Calculated properties

Crystal	Symmetry	Functional	Average vacancy-set energy [eV]
Ti$_6$AlGe	P$\bar{6}$m2	DFT-r2SCAN	2.00
ErMnGe	Pnma	DFT-r2SCAN	1.81
MnGa$_2$	P4/mmm	DFT-r2SCAN	1.41
Y$_3$Co$_8$Sn$_4$	P6$_3$mc	DFT-r2SCAN	0.84
Fe$_3$Ni$_{13}$	Im$\bar{3}$m	DFT-r2SCAN	1.31
Cu$_{15}$Al$_4$Sn	P4/m	DFT-r2SCAN	0.66